Calculated properties

crystal & space group & method & remark & result & measured \\
\hline
C$_4$H$_{10}$CaN$_2$O$_{10}$ & C2/c, monoclinic & r2SCAN+rVV10 & - & gap slope with pressure -78.5 meV/GPa; calculated gap slope with log volume 2.03 eV; calculated least direct gap slope with log volume 1.79 eV; hydrostatic bulk modulus 25.8 GPa & - \\
La$_3$BiTe$_3$ & R$\bar{3}$, rhombohedral & r2SCAN+rVV10 & - & gap slope with pressure -33.1 meV/GPa; calculated gap slope with log volume 1.45 eV; calculated least direct gap slope with log volume 1.65 eV; hydrostatic bulk modulus 43.8 GPa & - \\
Sr$_6$La$_2$Al$_5$Ta$_3$O$_{24}$ & R$\bar{3}$m, rhombohedral & DFT-r2SCAN & - & gap slope with pressure 6.7 meV/GPa; calculated gap slope with log volume -1.29 eV; hydrostatic bulk modulus 192 GPa & - \\
zinc-blende CoO & F-43m & r2SCAN+U & - & gap slope with pressure 1.7 meV/GPa; calculated gap slope with log volume -0.24 eV; calculated least direct gap slope with log volume -0.44 eV; log moment slope with log volume 0.21; hydrostatic bulk modulus 144 GPa & CoO (Fm-3m): bulk modulus 185 GPa (polycrystal, 298 K) \\
alpha-LiErO$_2$ & - & DFT-r2SCAN & 4f levels left out & gap slope with pressure 112 meV/GPa; calculated gap slope with log volume -10.4 eV; calculated least direct gap slope with log volume -9.52 eV; hydrostatic bulk modulus 92.6 GPa & - \\
potassium cadmium trichloride & Pnma, orthorhombic & r2SCAN+rVV10 & - & gap slope with pressure 38.9 meV/GPa; calculated gap slope with log volume -1.05 eV; calculated least direct gap slope with log volume -1.45 eV; hydrostatic bulk modulus 26.9 GPa & - \\
scheelite-type silver periodate & - & DFT-r2SCAN & - & gap slope with pressure -73.3 meV/GPa; calculated gap slope with log volume 3.81 eV; calculated least direct gap slope with log volume 3.79 eV; hydrostatic bulk modulus 52.0 GPa & - \\
GaVO3 & P21/m & r2SCAN+U & - & gap slope with pressure -10.4 meV/GPa; calculated gap slope with log volume 1.02 eV; calculated least direct gap slope with log volume 0.90 eV; log moment slope with log volume 0.19; hydrostatic bulk modulus 98.0 GPa & - \\
Cs$_2$LiPO$_4$ & Cmc2$_1$, orthorhombic & DFT-r2SCAN & - & gap slope with pressure 241 meV/GPa; calculated gap slope with log volume -7.64 eV; calculated least direct gap slope with log volume -7.75 eV; hydrostatic bulk modulus 31.7 GPa & - \\
ZnBeS$_2$ & Pmn2$_1$, orthorhombic & DFT-r2SCAN & - & gap slope with pressure -34.0 meV/GPa; calculated gap slope with log volume 2.93 eV; calculated least direct gap slope with log volume 2.75 eV; hydrostatic bulk modulus 86.3 GPa & - \\
AlSiSe$_3$ & P$\bar{3}$1m, trigonal & r2SCAN+rVV10 & - & gap slope with pressure -30.7 meV/GPa; calculated gap slope with log volume 0.82 eV; hydrostatic bulk modulus 26.8 GPa & - \\
ordered Cd$_{0.5}$Zn$_{0.5}$SiAs$_2$ & I$\bar{4}$, tetragonal & DFT-r2SCAN & - & gap slope with pressure 92.8 meV/GPa; calculated gap slope with log volume -6.70 eV; calculated least direct gap slope with log volume -6.70 eV; hydrostatic bulk modulus 72.2 GPa & - \\
Zn(NO3)2·2H2O & P21/c & r2SCAN+rVV10 & - & gap slope with pressure -23.8 meV/GPa; calculated gap slope with log volume 0.76 eV; calculated least direct gap slope with log volume 0.45 eV; hydrostatic bulk modulus 31.7 GPa & - \\
Sr2YTaO6 & P21/c & DFT-r2SCAN & - & gap slope with pressure 15.2 meV/GPa; calculated gap slope with log volume -2.28 eV; calculated least direct gap slope with log volume -2.77 eV; hydrostatic bulk modulus 150 GPa & - \\
CaCuP2O7 & P-1 & DFT-r2SCAN & - & gap slope with pressure -24.7 meV/GPa; calculated gap slope with log volume 1.89 eV; calculated least direct gap slope with log volume 1.78 eV; log moment slope with log volume -0.01; hydrostatic bulk modulus 76.7 GPa & - \\
Ca$_2$TaMoO$_6$ & P2$_1$/c, monoclinic & r2SCAN+U & - & gap slope with pressure -11.4 meV/GPa; calculated gap slope with log volume 1.98 eV; calculated least direct gap slope with log volume 1.37 eV; log moment slope with log volume 0.15; hydrostatic bulk modulus 174 GPa & - \\